First-principles data

## monoclinic strontium orthosilicate, site: Sr1
r2SCAN+U ΔSCF, scaled to measurement results
estimated energy of Ce³⁺'s lowest 4f-5d absorption: 3.61 eV